First-principles data

crystal & space group & system & method & remark & result \\
\hline
MnGa$_2$PoO$_8$ & Cmmm, orthorhombic & - & r2SCAN shifted to the HSE06 gap & - & n$_a$(589 nm) 2.81; refractive index for 589 nm light polarised parallel to the b-axis 2.62; index of refraction for c-polarized light (589 nm) 2.85 \\
K2CoSi3O8 & P1 & - & r2SCAN+U & - & ⟨q$_{Bader}$⟩(K) 0.88 e; ⟨q$_{Bader}$⟩(Co) 1.39 e; ⟨q$_{Bader}$⟩(Si) 3.32 e; ⟨q$_{Bader}$⟩(O) -1.64 e \\
MgZn$_7$ & Fm$\bar{3}$m, cubic & - & r²SCAN & - & imaginary part of the dielectric constant due to interband transitions at 0.5 eV 196; imaginary part of the dielectric constant due to interband transitions at 0.75 eV 89; imaginary part of the dielectric constant due to interband transitions at 1 eV 36; imaginary part of the dielectric constant due to interband transitions at 1.25 eV 20; imaginary part of the dielectric constant due to interband transitions at 1.5 eV 12; imaginary part of the dielectric constant due to interband transitions at 2 eV 7.4 \\
Cu$_6$Sn$_5$(001)/rhombohedral GeTe(11$\bar{2}$0) stack & - & - & r2SCAN+rVV10 & - & shortest distance across the interface 2.46 angstrom \\
Ti$_2$Ta$_4$Nb & P$\bar{1}$, triclinic & - & r²SCAN & - & DOS at E$_F$ with SOC 1.30 per eV per atom; SOC-corrected cohesive energy 6.49 eV atom⁻¹ \\
Pt$_5$AuZn$_6$ & Cmmm, orthorhombic & - & r²SCAN & - & bandwidth of hyperbolic dispersion 0.00 eV; mean imaginary dielectric constant ε₂ due to interband transitions at wavelengths of 800 to 2500 nm 14 \\
lanthanum chloromolybdate (LaMoO$_4$Cl) & P2$_1$/c, monoclinic & - & r²SCAN & - & electron band mass 3.60 m₀ \\
La5Ta2O12 & C2/m & - & r²SCAN & - & SOC-corrected cohesive energy 7.16 eV atom⁻¹ \\
MgTi2MnIr2Al2 & P-4m2 & - & r²SCAN & - & maximum ρλ over the transport axes 67.9 ×10⁻¹⁶ Ω m² \\
CuGaO2 & Pna21 & electrons & r2SCAN + spin-orbit coupling & The undoped crystal's own electrons and holes change the coefficient by 10 μV/K or more up to 10¹⁹ per cm³ at 600 K and up to 10¹⁹ at 900 K, and the second set's often at heavier doping and lower temperature too. Those values hang on the gap, and on giving electrons and holes the same relaxation time. r2SCAN usually makes a gap too narrow. HSE06 gives these bands a gap of 1.53 eV & S (900 K, doping 1e+18 cm⁻³) -291 uV/K; S (900 K, doping 1e+19 cm⁻³) -284 uV/K; S (900 K, doping 1e+20 cm⁻³) -212 uV/K; S (900 K, doping 1e+21 cm⁻³) -67 uV/K \\
LaY3Mo4O14 & P-1 & - & r2SCAN+U & - & modulus of rigidity (G) 90.9 GPa; modulus of elasticity 236 GPa; Poisson's ratio ν 0.30; crystallographic density D$_x$ 6.02 g/cm³; modulus of hydrostatic compression 192 GPa; universal anisotropy 0.03 \\
Cs$_3$K$_2$AgSb$_2$ & R$\bar{3}$m, rhombohedral & biaxial ε$_∥$ = -2.4%, (10$\bar{1}$0) plane & evGW0@PBEsol & - & calculated bandgap energy 1.98 eV \\
NiWB$_2$O$_7$ & P1, triclinic & - & r2SCAN+U & the magnetic order is undecided & largest atomic magnetic moment 1.70 μ_B; spontaneous magnetization 0.23 T; energy by which FM order is favored over the best competing order 0.0 meV per magnetic atom \\
RbCsZn$_2$As$_2$ & P$\bar{3}$m1, trigonal & - & LDA & - & electron band mass 0.05 m₀ \\
Ba2TiS4 & Pnma & (001) surface, ending in Ba over 2 S & r2SCAN+rVV10 & - & vertical relaxation of surface barium (negative towards the centre of the slab) -0.18 angstrom \\
Li$_2$S(111)/Ca$_4$Sb$_2$O(001) interface & - & - & r2SCAN+rVV10 with HSE06 band edges & - & valence band offset (film relative to the substrate) -1.74 eV; conduction band offset (film relative to the substrate) 1.22 eV \\